Calculated properties

When trigonal AgCrK7O48Te7V8 in P3, trigonal is calculated with r2SCAN meta-GGA, the unit-cell volume is 1043 Å³ and the number of atoms in the cell is 72.
When tetragonal CaSSe2Zn2 in I-4m2, tetragonal is calculated with HSE06 hybrid DFT, the unit-cell volume is 305.9 Å³ and the number of formula units Z is 2.
We ran r2SCAN+rVV10 on rhombohedral Br2SeSn2 in R-3m, rhombohedral and found that its unit-cell volume (hexagonal axes) is 463.8 Å³, its number of atoms in the cell is 15 and its volume per atom is 30.92 Å³.
When cubic GeNb in Fm-3m, cubic is calculated with optB86b-vdW, the unit-cell volume is 145.2 Å³, the number of atoms in the cell is 8 and the volume per atom is 18.15 Å³.
When hexagonal KPt in P6_3/mmc, hexagonal is calculated with DFT (PBE), the unit-cell volume is 128.9 Å³ and the number of formula units Z is 2.
We ran DFT (PBEsol) on trigonal Ge4Ni7Pd in P-3m1, trigonal and found that its unit-cell volume is 141.9 Å³, its number of atoms in the cell is 12 and its volume per atom is 11.82 Å³.
We ran PET-OMat-S (machine-learned potential) on tetragonal CuPtZn in I4mm, tetragonal and found that its unit-cell volume is 82.29 Å³ and its number of formula units Z is 2.
We ran MACE-MPA-0 (machine-learned potential) on cubic Al3Fe4GaIr4Mn4 in P-43m, cubic and found that its unit-cell volume is 215.4 Å³ and its number of atoms in the cell is 16.
We ran HSE06 hybrid DFT on In5Al7O18 in Cm and found that its unit-cell volume is 679.8 Å³ and its number of atoms in the cell is 60.
When rhombohedral BBaH5 in R3m, rhombohedral is calculated with r2SCAN meta-GGA, the unit-cell volume (hexagonal axes) is 256.4 Å³ and the number of formula units Z is 3.
When wurtsalt N2ZnZr in P3m1, trigonal is calculated with DFT (PBEsol), the unit-cell volume (4 atoms) is 48.26 Å³.
We ran HSE06 hybrid DFT on tetragonal AgCdCuS4Sn in I-4, tetragonal and found that its unit-cell volume (Z = 2) is 369.0 Å³.
We ran PET-OMAD-S+D3(BJ) (machine-learned potential) on monoclinic Al5GaIn2S4Se4 in Cm, monoclinic and found that its unit-cell volume is 725.1 Å³ and its number of formula units Z is 2.
We ran r2SCAN meta-GGA on Fe3RuN in Pm-3m and found that its unit-cell volume (5 atoms) is 57.25 Å³.
We ran r2SCAN meta-GGA on cubic Rh7Ru in Fm-3m, cubic and found that its unit-cell volume is 438.1 Å³, its number of formula units Z is 4 and its volume per atom is 13.69 Å³.
When B1 CdO is calculated with DFT (PBE), the unit-cell volume (Z = 4) is 108.9 Å³ and the volume per atom is 13.61 Å³.